{"compound": "Mg6S2Te3Se", "space_group": "Cm", "method": "hybrid DFT (HSE06)", "unit-cell volume (24 atoms) [Å³]": 684.4}
{"compound": "Sc3GaN4", "space_group": "Pmmm", "method": "DFT-PBEsol", "unit cell volume [Å³]": 86.11, "number of formula units Z": 1, "volume per atom [Å³]": 10.76}
{"compound": "Tb2MgGe2", "space_group": "P4/mbm", "method": "DFT-PBEsol", "unit cell volume [Å³]": 218.5, "number of formula units Z": 2}
{"compound": "Pd", "space_group": "I4/mmm", "method": "DFT-PBEsol", "cell volume V [Å³]": 29.40, "number of atoms in the cell": 2}
{"compound": "AcMnPtO6", "space_group": "P312", "method": "DFT (r2SCAN)", "unit cell volume (Z = 1) [Å³]": 121.6}
{"compound": "antifluorite Na2O", "method": "DFT-PBEsol", "unit cell volume (12 atoms) [Å³]": 170.0}
{"compound": "Sn3CGe2", "space_group": "Cm", "method": "PET-MAD-S 1.6 (machine-learned potential)", "cell volume [Å³]": 576.1, "number of formula units Z": 4, "volume per atom [Å³]": 24.00}
{"compound": "HfMo2Nb2N5", "space_group": "I4mm", "method": "DFT-PBEsol", "volume of the conventional unit cell [Å³]": 209.9, "number of atoms in the cell": 20}
{"compound": "Ca2V3O8", "space_group": "C2/m", "method": "DFT (r2SCAN)", "unit cell volume [Å³]": 311.7, "number of atoms in the cell": 26, "volume per atom [Å³]": 11.99}
{"compound": "Ta2Au2Ge", "space_group": "Cmcm", "method": "DFT (r2SCAN)", "cell volume (Z = 4) [Å³]": 344.8, "volume per atom [Å³]": 17.24}
{"compound": "MnTi3O6", "space_group": "P1", "method": "r²SCAN+U", "conventional cell volume [Å³]": 108.5, "number of atoms in the cell": 10}
{"compound": "tetragonal BaO2", "space_group": "I4/mmm", "method": "optPBE-vdW", "unit-cell volume [Å³]": 102.1, "number of formula units Z": 2}